Computed values

compound  symmetry  system  method  remark  result
HfZrO4  Pc  Ta on Hf's site next to Y on Zr's site, an ordered alloy  HSE  -  metastable charge-state transition level (-1/-2) referenced to the VBM 5.32 eV; metastable charge-state transition level (-1/-2) under the CBM 0.26 eV
monoclinic HfO2  -  defect pair of Ta incorporated on the Hf sublattice and C incorporated on the O sublattice  HSE  -  metastable charge-state transition level (+2/+1) referenced to the VBM 2.69 eV; metastable charge-state transition level (+2/+1) under the CBM 3.00 eV; metastable charge-state transition level (+1/0) referenced to the VBM 2.64 eV; metastable donor ionization energy (+1/0) 3.05 eV; metastable acceptor ionization energy (0/-1) 2.62 eV; metastable charge-state transition level (0/-1) under the CBM 3.07 eV
theta-Al2O3  -  defect pair of Si incorporated on the Al sublattice and Mg incorporated on the Al sublattice  HSE  -  metastable charge-state transition level (-1/-2) referenced to the VBM 6.45 eV; metastable charge-state transition level (-1/-2) under the CBM 0.12 eV
A-type La2O3  -  N incorporated on the O sublattice  PBE0  N_O(+4) may not be converged; N_O(+3) may not be converged  metastable charge-state transition level (+4/+3) referenced to the VBM 2.10 eV
cubic Y2O3  Ia-3  Hf on Y's site next to N on O's site  HSE  -  metastable charge-state transition level (+4/+3) referenced to the VBM 0.83 eV; metastable charge-state transition level (+4/+3) under the CBM 4.83 eV; metastable charge-state transition level (+3/+2) referenced to the VBM 1.48 eV; metastable charge-state transition level (+3/+2) under the CBM 4.18 eV; metastable charge-state transition level (+2/+1) referenced to the VBM 1.39 eV; metastable charge-state transition level (+2/+1) under the CBM 4.27 eV
4H-SiC  No. 186  defect pair of S incorporated on the C sublattice and O incorporated on the C sublattice  r²SCAN  -  metastable charge-state transition level (+3/+2) referenced to the VBM 0.18 eV
β-Ga2O3  C2/m  C on O's site next to Li on Ga's site  r²SCAN  C_O–Li_Ga(0) has rearranged away from the named sites  metastable charge-state transition level (+1/0) referenced to the VBM 2.39 eV
wurtzite AlN  -  defect pair of O incorporated on the N sublattice and Ga incorporated on the Al sublattice  HSE  -  metastable charge-state transition level (+1/0) referenced to the VBM 4.70 eV; metastable donor ionization energy (+1/0) 0.89 eV; metastable acceptor ionization energy (0/-1) 4.42 eV; metastable charge-state transition level (0/-1) under the CBM 1.18 eV